Simulation summary

Calculations on alpha-ZnSO<sub>4</sub> with r2SCAN yield an elastic modulus c<sub>11</sub> of 184 GPa, an elastic modulus c<sub>12</sub> of 55.0 GPa, an elastic modulus c<sub>13</sub> of 70.9 GPa, an elastic modulus c<sub>22</sub> of 112 GPa, an elastic modulus c<sub>23</sub> of 39.6 GPa and an elastic modulus c<sub>33</sub> of 128 GPa. Calculations on Nb5P4 (space group I4/m) with r2SCAN yield a volume per atom of 17.9 Å3/atom.